DFT results

| compound | symmetry | system | method | result |
|---|---|---|---|---|
| CoS | I4/m | - | vdW-DF3-opt2 | density of states within about 0.2 eV of the Fermi level 0.712 states/eV per atom |
| Cs3Rb3Bi2 | P3m1, no. 156 | - | LAK | density of states within about 0.2 eV of the Fermi level 0.525 states/eV per atom |
| (11-20)-oriented MgRh4Zn3 surface | R-3m, no. 166 | 6.4 Å thick film | N12 | density of states within about 0.2 eV of the Fermi level 0.936 states/eV per atom |
| FeB-type titanium monosilicide | - | ε_biax = +1% in the (001) plane, all other strains zero | r2SCAN+D3(BJ) | density of states within about 0.2 eV of the Fermi level 0.271 states/eV per atom; energy relative to the unstrained cell 3.382 meV/atom; mean in-plane stress, positive in tension 3.705 GPa |